Calculated properties

crystal & symmetry & theory & result \\
\hline
Sc2MgIn & Fm-3m & r2SCAN & magnetic moment per atom 0.00 μ_B/atom \\
KHg & P-1 & r2SCAN & Fermi-level DOS including spin-orbit effects 0.36 per eV per atom \\